Simulation summary

Mn2Fe3Ge3 [Cmcm] | r2SCAN meta-GGA | cell volume per atom 13.3 A^3/atom
tetragonal Ni$_{2}$BiSr$_{5}$O$_{10}$ [I4/mmm] | r2SCAN meta-GGA | unsigned on-site spin magnetic moment (Ni, w/ SOC) 0.66 μ_B | net spin moment with SOC 1.00 μB per formula unit
montroydite (mercury(II) oxide) [Pnma], -1% biaxial strain in the (001) plane | rVV10 | lowest q = 0 optical phonon frequency ν$_{opt}$ (minus sign if imaginary) 35.74 1/cm
Ge4Sb2Te7 [R-3m], (0001) surface, ending in Te over Sb, from the bulk band edges | r2SCAN+rVV10 | E$_{vac}$ − E$_{CBM}$ 4.13 eV
triclinic C$_{12}$H$_{12}$BF$_{2}$N$_{3}$O [P-1] | HSE06 hybrid DFT | computed band gap E$_{g}$ 3.37 eV
tetragonal Sn$_{8}$Ba$_{13}$Si$_{6}$As$_{22}$ [I-42m] | r2SCAN+rVV10 | mean Bader charge on barium atoms 1.37 e | mean Bader charge on tin atoms 0.33 e | mean Bader charge on silicon atoms 1.21 e | mean Bader charge on arsenic atoms -1.26 e
SrH2Br4 [I-42d] | r2SCAN+rVV10 | formation energy from the elements -1.14 eV per atom
alpha-LiSiON | HSE06 hybrid DFT | computed smallest valence-to-conduction band separation at the same k-point 7.20 eV
tetragonal Zn$_{2}$SiS$_{4}$ [I-42m] | r2SCAN meta-GGA | u$_{rms}$ of Zn along c at 298 K 0.112 Å | rms displacement of Zn perpendicular to c at 298 K 0.103 Å | u$_{rms}$ of Si along c at 298 K 0.085 Å | rms displacement of Si perpendicular to c at 298 K 0.091 Å | u$_{rms}$ of S along c at 298 K 0.102 Å | rms displacement of S perpendicular to c at 298 K 0.095 Å
trigonal Zn$_{5}$HgS$_{5}$Se [P3m1] | PET-MAD-S 1.6 (machine-learned potential) | lowest q = 0 optical phonon frequency ν$_{opt}$ (minus sign if imaginary) 25.65 1/cm | isotropic average of the lattice thermal conductivity tensor at 300 K 3.246 W m-1 K-1 | κ$_{lat}$ ⊥ c at 300 K 4.173 W m-1 K-1 | c-axis phonon thermal conductivity κ$_{ph}$ at T = 300 K 1.393 W m-1 K-1 | mean phonon thermal conductivity κ$_{ph}$ at 300 K, excluding phonon-isotope scattering 3.354 W m-1 K-1
tetragonal RhZr$_{2}$Mg [P4mm] | r2SCAN meta-GGA | elastic stiffness constant C$_{11}$ 186 GPa | elastic stiffness constant C$_{12}$ 60.1 GPa | elastic stiffness constant C$_{13}$ 68.0 GPa | elastic stiffness constant C$_{33}$ 123 GPa | elastic stiffness constant C$_{44}$ 66.7 GPa | elastic stiffness constant C$_{66}$ 49.3 GPa
rhombohedral Rh$_{2}$Ba$_{3}$O$_{9}$ [R-3c] | r2SCAN meta-GGA | antiferromagnetic transition temperature 123 K | mean-field transition temperature T$_{MF}$ 276 K | Curie–Weiss temperature -265 K | magnon band width 53 meV | maximum magnon propagation speed 26 km s⁻¹ | velocity of the slowest spin waves 11 km s⁻¹
hexagonal Pt$_{3}$Pd$_{3}$Ti$_{2}$ [P6$_{3}$/mmc] | r2SCAN meta-GGA | DOS at the Fermi level (SOC included) 0.23 per eV per atom
Ba2YAg5Se6 [C2/m] | r2SCAN meta-GGA | mass density 6.32 g/cm^3 | E$_{hull}$ (compound itself excluded from the hull) -5 meV per atom | E$_{coh}$ per atom 3.88 eV per atom
monoclinic CdAg$_{2}$SiS$_{3}$Te [Cm], +2.4% biaxial strain in the (001) plane, other dimensions held | HSE03 | computed band gap E$_{g}$ 1.23 eV
monoclinic ScCeNa$_{2}$Cl$_{8}$ [P2/m] | r2SCAN+U | ΔE to next VB (same spin) 1.65 eV | energy separation between the spin-up and spin-down valence-band maxima 1.65 eV
tetragonal InZnHgAgS$_{4}$ [I-4] | r2SCAN meta-GGA | mass density 5.45 g/cm^3 | E$_{hull}$ (compound itself excluded from the hull) 24 meV per atom | E$_{coh}$ per atom 2.95 eV per atom
tetragonal In$_{5}$IrLa [P4/mmm] | r2SCAN meta-GGA | cell volume per atom 24.2 A^3/atom
As2SeS2 [P21/c], (100) surface, ending in S over As | r2SCAN+rVV10 | cleavage energy E$_{cl}$ 22.0 meV/Å² | direction-averaged surface stress (tensile positive) 0.2 N/m
monoclinic Cr$_{2}$MnAg$_{2}$S$_{6}$ [C2/m] | r2SCAN shifted to the HSE06 gap | refractive index extrapolated to infinite wavelength 3.03 | optical dielectric constant 9.21 | refractive index at 589 nm 3.15 | static electronic birefringence 0.209 | birefringence at a wavelength of 589 nm 0.958 | energy at which direct absorption first reaches 1 per micrometre 1.41 eV
monoclinic Pu$_{2}$Na$_{2}$O$_{7}$ [C2/m] | r2SCAN shifted to the HSE06 gap | refractive index along the c axis at 589 nm 2.32 | refractive index along a* (λ = 589 nm) 2.19 | refractive index along the b axis at 589 nm 2.96
orthorhombic PdIr$_{2}$Mg$_{3}$Y$_{2}$La [Amm2] | r2SCAN meta-GGA | zz component of the Y electric-field-gradient tensor in its principal axis system 4.36 ×10²¹ V/m² | quadrupole asymmetry parameter for yttrium 0.67
cubic Ba$_{2}$AlNbO$_{6}$ (barium aluminum niobate) [Fm-3m], O-site F (F$_{\mathrm{O}}$) | r2SCAN with HSE06 band edges (remark: further charges may be stable) | zero-phonon line for hole capture in charge state 0 3.64 eV | lattice relaxation energy for hole capture by the 0 charge state 0.95 eV | mean phonon energy E$_{ph}$ for capture of a hole by the 0 charge state 78 meV | Huang–Rhys factor S (lower bound, hole capture, q = 0) 12.3 | ΔE$_{b}$ (classical, nonradiative hole capture, q = 0) 1.89 eV | emission peak energy for radiative hole capture in charge state 0 2.68 eV
hexagonal tungsten carbide [P-6m2], +3% biaxial strain in the (11-20) plane, other dimensions held | PET-MAD-S 1.6 (machine-learned potential) | lowest q = 0 optical phonon frequency ν$_{opt}$ (minus sign if imaginary) 519.5 1/cm
rhombohedral Zn$_{16}$CuSc$_{2}$ [R3m] | r2SCAN meta-GGA | λ at the reflectance dip 610 nm | reflectance at the local minimum of the reflection spectrum 54 %
rhombohedral SnCo$_{8}$ [R-3], u: 6.9, j: 0.44, double counting: fixed, bands: r2scan, kelvin: 600 | r2SCAN+DMFT at 600 K with U = 6.9 eV, J = 0.44 eV and a fixed double counting | magnetic-ion character at the poorer band edge in DMFT, set to 0 if gapless or if a wide band determines the gap 0.00 %
cubic Mg$_{2}$GeO$_{4}$ (magnesium orthogermanate) [Fd-3m], Ge-on-Mg antisite defect (Ge$_{\mathrm{Mg}}$) | r2SCAN with HSE06 band edges (remark: further charges may be stable) | zero-phonon line for hole capture in charge state 0 3.87 eV | lattice relaxation energy for hole capture by the 0 charge state 1.28 eV | mean phonon energy E$_{ph}$ for capture of a hole by the 0 charge state 66 meV | Huang–Rhys factor S (lower bound, hole capture, q = 0) 19.6 | ΔE$_{b}$ (classical, nonradiative hole capture, q = 0) 1.31 eV | emission peak energy for radiative hole capture in charge state 0 2.59 eV
orthorhombic ZnGeO$_{3}$ (zinc metagermanate) [Pnma], Ge-site Ga (Ga$_{\mathrm{Ge}}$), 1 in 8 | mBEEF | total spin magnetic moment of the cell 0.939 μ_B | largest local spin magnetic moment μ$_{spin}$ 0.054 μ_B
orthorhombic ZnCo$_{5}$Sc$_{6}$ [Immm] | r2SCAN + SOC | magnetic polarization J (spin only) 0.15 T
Nb2Fe3Co [R-3m] | r2SCAN meta-GGA (remark: doubtful) | lowest q = 0 optical phonon frequency ν$_{opt}$ (minus sign if imaginary) 165.6 1/cm
YB4 [P4/mbm], N substituting for B (site 1 of 3), 1 in 32 | HSE12s | near-Fermi-level density of states (DOS, window half-width ≈ 0.4 eV) 0.111 states/eV per atom
NiSeO4 [Pmn21] | r2SCAN+U | antiferromagnetic transition temperature 32 K | mean-field transition temperature T$_{MF}$ 51 K | Curie–Weiss temperature -70 K | magnon band width 16 meV | maximum magnon propagation speed 8.2 km s⁻¹; vs expt.: NiSeO4 (phase not stated): Néel temperature 27 K